Compound & Space group & Functional & 450 nm reflectance [%] & 550 nm reflectance [%] & 633 nm reflectance [%] & 650 nm reflectance [%] \\
\hline
YRh$_{2}$PtB & P4/mmm & DFT-r2SCAN & 57 & 58 & 57 & 58 \\